Computed values

r2SCAN gives rhombohedral Cu2GaAlO4 (R-3m, #166) an electronic permittivity by r2SCAN of 5.36. r2SCAN predicts that B1 gallium nitride has an electronic permittivity by r2SCAN of 7.30. Experimentally, GaN (P63mc) has an electronic permittivity of 5.35. r2SCAN predicts that rhombohedral ordered InSe0.25S0.75 (R3m, #160) has an electronic permittivity by r2SCAN of 6.48. r2SCAN predicts that monoclinic HgCd2S3 (Cc, #9) has an electronic permittivity by r2SCAN of 6.54.